First-principles data

| formula | symmetry | case | functional | remark | result |
|---|---|---|---|---|---|
| monoclinic InIBr2 | Cm | - | MACE-MPA-0+D3(BJ) (machine-learned potential) | - | G_VRH 5.83 GPa; aggregate Young's modulus Y (VRH) 14.67 GPa; highest Γ-point phonon frequency of the simulation cell 184.6 cm-1; Poisson's ratio (Voigt–Reuss–Hill average) 0.258 |
| trigonal Cu2InGaO4 | P-3m1 | substitutional Mg impurity at the In site (Mg_{In}) | r²SCAN with HSE06 band edges | further charges may be stable | (0/-1) CTL above the VBM 0.50 eV; (0/-1) CTL below the CBM 1.36 eV |